Simulation summary

According to r2SCAN meta-GGA, DyGa3 intermetallic (space group P63/mmc, no. 194) has a states at the Fermi level per eV per atom of its element (Dy 5d) of 0.25, a states at the Fermi level per eV per atom of its element (Ga 4s) of 0.039 and a states at the Fermi level per eV per atom of its element (Ga 4p) of 0.15. At the r2SCAN+rVV10 level, C20H38N2O8 (space group P-1, no. 2) shows an energy above hull of 183 meV/atom, a cohesive energy of 4.36 eV/atom and a density of 1.38 g/cm³. At the r2SCAN meta-GGA level, Hf2VAl intermetallic (space group P4/mmm, no. 123) shows a field gradient Vzz (Hf) of -1.24 ×10²¹ V/m², a field gradient's asymmetry (Hf) of 0.00, a quadrupole coupling size (Hf) of 101 MHz, a highest NQR line (Hf) of 21.6 MHz, a field gradient Vzz (V) of 3.22 ×10²¹ V/m² and a field gradient's asymmetry (V) of 0.00. According to r2SCAN meta-GGA, rhombohedral perovskite lanthanum aluminate (T = 600 K) has a frequency below which heat is carried (50%) of 252 cm-1 and a frequency below which heat is carried (90%) of 501 cm-1. At the HSE06 hybrid DFT level, AgBr2Cl (space group Cm, no. 8) shows a calculated least direct gap of 1.86 eV and a calculated band gap with spin-orbit coupling of 1.70 eV. At the r2SCAN meta-GGA level, AgRuO4 (silver ruthenium oxide) (space group I-4, no. 82) shows a bulk modulus of 14 GPa. According to r2SCAN meta-GGA, HfSnO4 (hafnium tin oxide) (space group I-4m2, no. 119) ((110) biaxial strain, ε = -0.8%) has a strain normal to the (110) plane of 0.978 %. At the r2SCAN meta-GGA level, Ca2Pt3AlSi4 (calcium platinum aluminum silicide) (space group P-4m2, no. 115) shows a resistivity times mean free path along worst axis of 20.9 ×10⁻¹⁶ Ω m². At the HSE06 hybrid DFT level, LaAgF4 (lanthanum silver fluoride) (space group P4/mmm, no. 123) shows a formation energy of -3.27 eV per atom. At the r2SCAN meta-GGA level, LuNiGe2 (space group Cmcm) shows an electrons per atom (filled shells, Lu 5d) of 2.2, a band centre from the Fermi level (filled shells, Lu 5d) of -3.30 eV, an electrons per atom (filled shells, Lu 4f) of 14, a band centre from the Fermi level (filled shells, Lu 4f) of -5.48 eV, an electrons per atom (filled shells, Ni 3d) of 8.9 and a band centre from the Fermi level (filled shells, Ni 3d) of -2.51 eV. According to r2SCAN shifted to the HSE06 gap, KNa3MoO5 (space group C2/m) has a refractive index at long wavelengths of 1.81, an electronic permittivity of 3.29, a refractive index at 589 nm of 1.86, a birefringence at long wavelengths of 0.156, a birefringence at 589 nm of 0.189 and a Abbe number of 22. At the PET-MAD-S 1.6 (machine-learned potential) level, In4HgSeTe2 (space group P2/m, no. 10) (at a pressure of 2 GPa) shows a volume of 26.9 Å³ per atom. According to r2SCAN+rVV10, Cs2PrSmSe4 (cesium praseodymium samarium selenide) (space group P2/m, no. 10) has a nearest neighbours (Sm–Se) of 2.95 Å, a nearest neighbours (Pr–Se) of 2.99 Å and a nearest neighbours (Cs–Se) of 3.57 Å. At the r2SCAN + spin-orbit coupling level, holes in Mg3N2 (space group R-3c) shows a Seebeck coefficient at 900 K (doping 1e+18 per cm³) of 825 μV/K, a Seebeck coefficient at 900 K (doping 1e+19 per cm³) of 627 μV/K, a Seebeck coefficient at 900 K (doping 1e+20 per cm³) of 430 μV/K and a Seebeck coefficient at 900 K (doping 1e+21 per cm³) of 245 μV/K. At the r2SCAN meta-GGA level, Ir3Ge7 (space group Im-3m) (at 300 K) shows a median free path (heat carriers) of 61 nm, a median speed (heat carriers) of 2.8 km/s and a median lifetime (heat carriers) of 16 ps. According to r2SCAN+rVV10, the Mo(110)–HfO2(−111) (baddeleyite structure) interface (remark: this method failed a lab check: a work of adhesion's change between two substrates) has a work of separation of 1.77 J/m², a work of adhesion (at most twice the metal's surface energy) of 1.77 J/m² and a contact angle of 118 degrees. At the r2SCAN with HSE06 band edges level, the silicon vacancy in MgSiAsP (space group Cc, no. 9) (remark: further charges may be stable) shows a zero phonon line (electron capture at charge +1) of 1.15 eV, a relaxation energy (electron capture at charge +1) of 0.61 eV, a mean phonon energy (electron capture at charge +1) of 25 meV, a lower bound on the Huang Rhys factor (electron capture at charge +1) of 23.9, a classical barrier to nonradiative capture (electron capture at charge +1) of 0.12 eV and an emission peak if radiative (electron capture at charge +1) of 0.55 eV. According to r2SCAN+U, LaCuO3 (lanthanum copper oxide) (space group Ibca, no. 73) has a formation energy of -2.24 eV per atom. According to evGW0@r2SCAN, Sr3Nb2O8 (strontium niobium oxide) (space group R-3m, no. 166) has an onset of strong absorption (10 per μm) of 6.731 eV, a reflectance at 589 nm of 9.587 %, a refractive index at 589 nm of 1.897, an extinction coefficient at 589 nm of 0.000, a refractive index at 193 nm of 2.548 and an extinction coefficient at 193 nm of 0.017. According to r2SCAN meta-GGA, CuMg2GaS4 (space group I-42m) has a density of 3.13 g/cm³, an energy above competing phases of 38 meV/atom and a cohesive energy of 3.90 eV/atom. At the B3LYP level, CsCl-type TmCd (space group Pm-3m, no. 221) shows a Debye temperature of 205 K. At the r2SCAN meta-GGA level, YSc2N3 (yttrium scandium nitride) (space group P-3m1, no. 164) shows a mean longitudinal polar phonon of 76 meV. At the r2SCAN meta-GGA level, LaIrPdP2 (space group P4/nmm) shows a mean interband ε2 from 800 to 2500 nm of 23. At the r2SCAN meta-GGA level, SrPdGe (strontium palladium germanide) (space group P213, no. 198) shows a permittivity at 633 nm (ε1) of 0.19 and a permittivity at 633 nm (ε2) of 16.